Within r²SCAN+U+rVV10, trigonal Cl9Mn2PdTl3 (P-3m1, no. 164) is found to have an electron effective mass of 0.81 electron masses.

orthorhombic ordered In0.25Al0.75P (Amm2, no. 38) was studied in GFN1-xTB (tight binding), where its volume equals 22.7 Å³ per atom.

orthorhombic CoCs4O6Ti (Amm2, no. 38) (start: r²SCAN) was studied in G₀W₀@r²SCAN, where its band gap by G0W0 from r2SCAN equals 3.16 eV, its least direct gap within one spin by G0W0 from r2SCAN equals 3.16 eV, its splitting of the conduction edge between the spins by G0W0 from r2SCAN equals 0.00 eV and its splitting of the valence edge between the spins by G0W0 from r2SCAN equals 0.00 eV.

monoclinic AgAu6Sr2Zn (C2/m, no. 12) was studied in TASK, where its density of states within about 0.4 eV of the Fermi level equals 0.317 states/eV per atom.